DFT results

1. EuMo2Si2C (P4/mmm): r²SCAN volume of the unit cell (Z = 1) 96.18 Å³, volume per atom 16.03 Å³